Task: estimate the DFT-r2SCAN result for Zr₃SiO₈ in I4̄2m, #121.
Answer: density of states effective mass for electrons 3.5 m₀, CB effective density of states at 300 K 1.6e+20 cm^-3, energy separation to the next conduction band 0.00 eV, hole mass 2.8 m₀, hole DOS effective mass 4.8 m₀ and hole effective density of states (Nv) at 300 K 2.6e+20 cm^-3